DFT results

Formula	Symmetry	Method	Bandwidth of hyperbolic dispersion [eV]	Mean interband ε″ (800–2500 nm)
MnFe3Al2	Cmmm	DFT-r2SCAN	0.00	46
SrPdAgGe2	I-4m2	DFT-r2SCAN	0.00	16
κ-Mo4NiZr9	-	DFT-r2SCAN	0.00	60
Ba2PdZn3	Fmmm	DFT-r2SCAN	0.00	32
monoclinic Pd4Pt2Sn	C2/m	DFT-r2SCAN	0.00	68
ZrNb4	C2/m	DFT-r2SCAN	0.00	45
tetragonal AuBi4Mg10	I4/m	r2SCAN+rVV10	0.00	5.2
monoclinic S2Se2Y3	C2/m	r2SCAN+rVV10	0.02	2.9
orthorhombic GeSi2Y2	Immm	DFT-r2SCAN	0.00	36
orthorhombic Al4IrPtSr2	Amm2	DFT-r2SCAN	0.00	29
orthorhombic BaMgPtZn2	Imm2	DFT-r2SCAN	0.00	48
hexagonal In2Pd4SrY	P-6m2	DFT-r2SCAN	0.00	24